Computed values

When monoclinic Hf₂SnS₄TeSe [Cm] is calculated with DFT-LDA, the volume of the conventional unit cell is 430.8 Å³ and the number of formula units Z is 2.

We ran revPBE on orthorhombic Cd₂SeS [Pmn2₁] and found that its unit cell volume is 226.3 Å³, its number of formula units Z is 2 and its volume per atom is 28.29 Å³.

We ran GGA-PBEsol on Ta2Ti3Si4 [P21/c] and found that its unit cell volume is 264.9 Å³ and its number of formula units Z is 2.

When tetragonal SrGeN [P4/nmm] is calculated with vdW-DF3-opt1, the unit-cell volume is 109.3 Å³, the number of atoms in the cell is 6 and the volume per atom is 18.21 Å³.

When tetragonal SnCl₂F [I4/mmm] is calculated with HSE, the unit cell volume is 479.1 Å³ and the number of formula units Z is 4.

We ran GGA-PBE on trigonal Sr₂SeCl₂ [P3̄m1] and found that its unit cell volume is 160.8 Å³, its number of atoms in the cell is 5 and its volume per atom is 32.16 Å³.

We ran GGA-PBEsol on cubic Ni₃AgIn₄ [Im3̄m] and found that its unit-cell volume (Z = 2) is 255.2 Å³ and its volume per atom is 15.95 Å³.

When orthorhombic Hg₂ZnS₃ [Imm2] is calculated with r2SCAN+rVV10, the conventional cell volume (Z = 2) is 279.2 Å³.

When BaRh2Sb2 [I4/mmm] is calculated with r2SCAN+D3(BJ)+SOC, the conventional cell volume is 244.6 Å³, the number of formula units Z is 2 and the volume per atom is 24.46 Å³.

When trigonal ordered Zr₀.₇₅Ti₀.₂₅Zn₂ [P3m1] is calculated with r²SCAN, the cell volume is 193.7 Å³ and the number of atoms in the cell is 12.

We ran r²SCAN on tetragonal Li₂ThPt₂ [I4/mmm] and found that its cell volume V (10 atoms) is 190.2 Å³.

We ran r²SCAN on monoclinic Ag₂SnF₈ [C2/m] and found that its volume of the unit cell (Z = 2) is 308.2 Å³.